According to r2SCAN0, MgCaTe2 (P4/mmm) has a calculated band gap of 1.70 eV. According to r2SCAN, Li4RhH4 (I4/m) has an electrons per atom (filled shells, Rh 4d) of 8.7, a band centre from the Fermi level (filled shells, Rh 4d) of -3.14 eV, an electrons per atom (filled shells, H 1s) of 1.4 and a band centre from the Fermi level (filled shells, H 1s) of -6.00 eV. At the r2SCAN+rVV10 level, CsRbSiOSeS (C2/m) shows an electrons per atom (filled shells, O 2p) of 5.1, a band centre from the valence band top (filled shells, O 2p) of -4.21 eV, an electrons per atom (filled shells, Se 4p) of 5.0, a band centre from the valence band top (filled shells, Se 4p) of -0.90 eV, an electrons per atom (filled shells, S 3p) of 5.0 and a band centre from the valence band top (filled shells, S 3p) of -1.23 eV. According to PBEsol, ScZrRuCo (P4mm) (-2.4% biaxial strain in the (100) plane) has a lowest optical phonon at the zone centre (negative if imaginary) of 118.6 cm⁻¹. According to r2SCAN, Ba2Mg4Sn3Bi (P-4m2) has a mean Bader basin volume (Ba) of 30.6 Å³, a mean Bader basin volume (Mg) of 8.6 Å³, a mean Bader basin volume (Sn) of 53.1 Å³ and a mean Bader basin volume (Bi) of 44.7 Å³. At the PBEsol+SOC level, Ge5Te6 (R-3m) shows a plasma energy (a) of 3.8 eV and a plasma energy (c) of 3.2 eV. According to r2SCAN+rVV10, Cs2KTlSb2 (Ibam) has a calculated least direct gap with spin-orbit coupling of 0.81 eV. According to r2SCAN, KAg2F3 (Cmc21) has a distance to the next valence band of 0.27 eV.